Formula	Space group	Theory	Result
ZrTi$_4$Cu	P4/mmm	DFT (r2SCAN)	cell volume per atom 17.2 A^3/atom
Co$_4$Ni$_7$Ir	P$\bar{1}$	DFT (r2SCAN)	elastic stiffness C45 3.4 GPa; elastic stiffness C46 42.7 GPa; elastic stiffness C56 -1.3 GPa